Computed values

crystal	system	functional	remark	result
olivine Mg2GeO4	Cl on the O site, position 8d, fractional coordinates 0.16, 0.52, 0.27, growth limit with the lowest E_form for this defect	r2SCAN with HSE06 band edges	-	defect formation energy at the valence band maximum (q = +1) -1.44 eV; defect formation energy at the valence band maximum (q = 0) 3.18 eV; defect formation energy at the valence band maximum (q = -1) 7.58 eV
Au (001)/corundum-type In2O3 (11−20)	-	r2SCAN+rVV10	this method failed a lab check: a work of adhesion's change between two substrates	ideal work of separation (W_sep) 1.12 J/m2; work of adhesion (limited to the metal's work of cohesion) 1.12 J/m2; wetting angle θ 101 deg